With HSE06+BSE, we obtain for SrGeTa2O8 (space group C2/m) an electron–hole binding energy of the lowest direct excitonic state of 1.062 eV, a lowest dipole-allowed exciton energy of 5.106 eV and a 589 nm refractive index with excitonic contributions included of 1.909.

With HSE06+BSE, we obtain for Li2SnF6 (space group P-31m) an electron–hole binding energy of the lowest direct excitonic state of 2.723 eV, a lowest dipole-allowed exciton energy of 5.467 eV and a 589 nm refractive index with excitonic contributions included of 1.511.

With HSE06+BSE, we obtain for monoclinic CsC2O2 (space group C2/m, no. 12) (+2.4% axial strain along [010] at fixed cross-section) an electron–hole binding energy of the lowest direct excitonic state of 2.985 eV.

With HSE06+BSE, we obtain for trigonal barium zirconium lead oxide (Ba3Zr2PbO9) (space group P-3m1, no. 164) (-2.25% isotropic strain within the (0001) plane) an electron–hole binding energy of the lowest direct excitonic state of 0.759 eV, a lowest dipole-allowed exciton energy of 4.552 eV and a 589 nm refractive index with excitonic contributions included of 2.258.

Calculations on SrO2 (space group C2/c) (-2.25% biaxial strain in the (001) plane) with HSE06+BSE yield an electron–hole binding energy of the lowest direct excitonic state of 2.462 eV, a lowest dipole-allowed exciton energy of 4.712 eV and a 589 nm refractive index with excitonic contributions included of 1.841.

With HSE06+BSE, we obtain for orthorhombic SiO2 (space group C2221, no. 20) an electron–hole binding energy of the lowest direct excitonic state of 1.327 eV and a 589 nm refractive index with excitonic contributions included of 1.555. As measured, SiO2 (quartz, P3121) has a refractive index of 1.553 (at 589.3 nm, 293 K). As measured, SiO2 (α-quartz, P3121) has an exciton binding energy of 0.6 eV (single crystal, approximate, absorption edge minus first exciton peak).

With G0W0+BSE, we obtain for beta-Li3PO4 (space group Pmn21, no. 31) (-3% axial strain along [100] at fixed cross-section) an electron–hole binding energy of the lowest direct excitonic state of 1.329 eV and a 589 nm refractive index with excitonic contributions included of 1.610. Experiment gives unstrained Li3PO4 (lithiophosphate, Pmn21) a refractive index of 1.567 (at 589 nm, greatest principal value).

With HSE06+BSE, we obtain for HfSiO4 (space group I41/amd) (+1% biaxial strain in the (001) plane, other dimensions held) (remark: doubtful: the k-points may have missed a band edge, or a crossing of bands) an electron–hole binding energy of the lowest direct excitonic state of 1.071 eV.